Calculated properties

Crystal & Symmetry & Theory & Result \\
\hline
rhombohedral Cs$_{2}$MgZn$_{3}$F$_{12}$ & R$\bar{3}$m & DFT-r2SCAN & site-resolved magnetic moment (Zn) 0.23 μ_B \\
ZnNiRhO4 & Imma & r2SCAN+U & site-resolved magnetic moment (Ni) 1.56 μ_B; site-resolved magnetic moment (Rh) -0.40 μ_B \\